## Ta5W11 in Pm
r2SCAN+rVV10 results
total spin moment per formula unit: 0.00 μB